Simulation summary

compound & space group & theory & result \\
\hline
SrIrAuGa2 & P4/nmm & r²SCAN & Ir–Ga nearest-neighbor distance 2.45 Å; Au–Ga nearest-neighbor distance 2.64 Å; Sr–Ga nearest-neighbor distance 3.35 Å \\
Sr3NiInO6 & P21/c & r²SCAN+U & Ni–O nearest-neighbor distance 1.91 Å; In–O nearest-neighbor distance 2.15 Å; Sr–O nearest-neighbor distance 2.45 Å \\
Rb3LiSc2Cl9 & P-3m1 & r²SCAN+rVV10 & Sc–Cl nearest-neighbor distance 2.48 Å; Li–Cl nearest-neighbor distance 2.53 Å; Rb–Cl nearest-neighbor distance 3.50 Å \\
Ca$_{3}$PdPt$_{6}$B$_{2}$ & #166 & r²SCAN & Pt–B nearest-neighbor distance 2.17 Å; Pd–Pt nearest-neighbor distance 2.78 Å; Ca–Pt nearest-neighbor distance 3.13 Å; Ca–Pd nearest-neighbor distance 3.22 Å \\
Na2N2O3·H2O & Pbcm & r²SCAN & H–O nearest-neighbor distance 0.98 Å; nearest-neighbour N–N distance 1.28 Å; N–O nearest-neighbor distance 1.31 Å; Na–O nearest-neighbor distance 2.34 Å \\
TlU$_{2}$O$_{6}$ & #74 & r²SCAN+U & U–O nearest-neighbor distance 2.07 Å; Tl–O nearest-neighbor distance 2.57 Å \\
Mg2Zn2Ga7 & C2/m & r²SCAN & nearest-neighbour Zn–Zn distance 2.59 Å; nearest-neighbour Ga–Ga distance 2.60 Å; Zn–Ga nearest-neighbor distance 2.63 Å; Mg–Ga nearest-neighbor distance 2.78 Å \\
TaV6W5 & Immm & r²SCAN & V–W nearest-neighbor distance 2.65 Å; Ta–V nearest-neighbor distance 2.68 Å \\
Zr$_{3}$Zn$_{3}$Al & #44 & r²SCAN & Zn–Al nearest-neighbor distance 2.49 Å; nearest-neighbour Zn–Zn distance 2.50 Å; Zr–Zn nearest-neighbor distance 2.88 Å \\
Li$_{3}$Ni$_{2}$Co$_{2}$O$_{8}$ & #2 & r²SCAN+U & Co–O nearest-neighbor distance 1.85 Å; Ni–O nearest-neighbor distance 1.89 Å; Li–O nearest-neighbor distance 2.02 Å \\
InO2H & Pnnm & r²SCAN & O–H nearest-neighbor distance 1.21 Å; In–O nearest-neighbor distance 2.18 Å \\
CuCo$_{2}$FeCr$_{8}$S$_{16}$ & #160 & r²SCAN & Fe–S nearest-neighbor distance 2.27 Å; Co–S nearest-neighbor distance 2.28 Å; Cu–S nearest-neighbor distance 2.28 Å; Cr–S nearest-neighbor distance 2.37 Å \\